First-principles data

Task: estimate the r²SCAN+rVV10 result for Eu2OSe (R-3m) (remark: another spin order may be lower).
Answer: net moment 14.0 μB/formula unit

Task: estimate the r²SCAN result for VMoCoAgZnSi (P1) (remark: the magnetic order is undecided).
Answer: net moment 0.04 μB/formula unit

Q: What does r²SCAN give for orthorhombic Co<sub>2</sub>RuO<sub>4</sub> (Imma) (remark: other calculations of this phase find no net moment)?
A: The net moment is 2.64 μB/formula unit.

Q: What does r²SCAN give for rhombohedral LiMgCdIn (R-3m)?
A: The net moment is 0.00 μB/formula unit.

Q: What does mBEEF give for tetragonal CoPt<sub>2</sub>Ni<sub>2</sub> (I4mm) (remark: another spin order may be lower)?
A: The net moment is 4.45 μB/formula unit.

Q: What does vdW-DF-cx give for trigonal AgNiRhCl<sub>6</sub> (P-31m) (remark: another spin order may be lower)?
A: The net moment is 2.00 μB/formula unit.

Q: What does PBEsol give for monoclinic Pd<sub>3</sub>Co<sub>3</sub>Si<sub>2</sub>Ge (Pm) (remark: another spin order may be lower)?
A: The net moment is 1.94 μB/formula unit.

Q: What does PBE+U give for monoclinic Sr<sub>3</sub>MnGaO<sub>6</sub> (C2/c)?
A: The net moment is 0.00 μB/formula unit.

Task: estimate the r²SCAN result for hexagonal NdPtIn (P-62m) (remark: 4f moments left out).
Answer: net moment 0.00 μB/formula unit

Task: estimate the r²SCAN+U result for monoclinic CuInF<sub>5</sub> (C2/c).
Answer: net moment 0.00 μB/formula unit

Task: estimate the r²SCAN+rVV10 result for orthorhombic Eu<sub>3</sub>Bi<sub>4</sub>S<sub>9</sub> (Pnma).
Answer: net moment 20.73 μB/formula unit

Q: What does r²SCAN give for tetragonal Ti<sub>4</sub>MnPd (P4/mmm)?
A: The net moment is 0.00 μB/formula unit.